DFT results

magnesium rhodium phosphide MgRhP (space group P6̄2m) | r²SCAN | energy above hull: 26 meV/atom | cohesive energy: 4.32 eV/atom | states at Fermi level: 0.25 per eV per atom | unenhanced Sommerfeld coefficient: 1.77 mJ/(mol K²) | density: 6.02 g/cm³
intermetallic Ir₃Sn₇ (space group Im3̄m) | r²SCAN | energy above hull: 23 meV/atom | cohesive energy: 4.67 eV/atom | states at Fermi level: 0.09 per eV per atom | unenhanced Sommerfeld coefficient: 2.1 mJ/(mol K²) | density: 11.15 g/cm³ | formation energy with spin-orbit coupling: -0.227 eV/atom